Within r2SCAN, MgFeRh2 (Fm-3m) is found to have a L* value of 82, an a* value of 0.00, a b* coordinate in CIELAB colour space of -1 and a C* (CIELAB color) of 1.
Within r2SCAN, YTiAl4 (F-43m) is found to have a L* value of 81, an a* value of -1, a b* coordinate in CIELAB colour space of 2 and a C* (CIELAB color) of 2.
orthorhombic Mg8Pt2Si (Immm) was studied in r2SCAN, where its L* value equals 80, its a* value equals 0.00, its b* coordinate in CIELAB colour space equals -3 and its C* (CIELAB color) equals 3.
orthorhombic Ca4PtZn3 (Pmm2) was studied in r2SCAN, where its L* value equals 82, its a* value equals 1, its b* coordinate in CIELAB colour space equals 6 and its C* (CIELAB color) equals 6.
Within r2SCAN, tetragonal YPd2Sn2 (P4/nmm) is found to have a L* value of 75, an a* value of 3, a b* coordinate in CIELAB colour space of 7 and a C* (CIELAB color) of 8.
Sc2Ir6P (Fm-3m) was studied in r2SCAN, where its L* value equals 82, its a* value equals -3, its b* coordinate in CIELAB colour space equals 5 and its C* (CIELAB color) equals 6.
MgAu5 (C2/m) was studied in r2SCAN, where its L* value equals 88, its a* value equals 3, its b* coordinate in CIELAB colour space equals 25 and its C* (CIELAB color) equals 25.
tetragonal Zr2Ti2SbAs (I4mm) was studied in r2SCAN, where its L* value equals 76, its a* value equals 0.00, its b* coordinate in CIELAB colour space equals 3 and its C* (CIELAB color) equals 3.
triclinic C18H16BrS8 (P-1) was studied in r2SCAN+rVV10, where its L* value equals 47, its a* value equals -1, its b* coordinate in CIELAB colour space equals -2 and its C* (CIELAB color) equals 3.
monoclinic Ta6NbW2 (C2/m) was studied in r2SCAN, where its L* value equals 76, its a* value equals 1, its b* coordinate in CIELAB colour space equals 1 and its C* (CIELAB color) equals 1.
Within r2SCAN, orthorhombic ordered Sr0.5Ca0.5Sn (Pmc21) is found to have a L* value of 75, an a* value of 0.00, a b* coordinate in CIELAB colour space of 5 and a C* (CIELAB color) of 5.
IrTe5 (C2/m) was studied in r2SCAN+rVV10, where its L* value equals 83, its a* value equals -1, its b* coordinate in CIELAB colour space equals 4 and its C* (CIELAB color) equals 4.